Mn3Al5N8 in P3m1 / r²SCAN / bulk modulus 188 GPa
colquiriite LiCaAlF6 / BLYP / bulk modulus 64 GPa
LuAuO2 in R-3m, rhombohedral / N12 / bulk modulus 131 GPa
Nb2VMo2 in R-3m, rhombohedral / r²SCAN / bulk modulus 214 GPa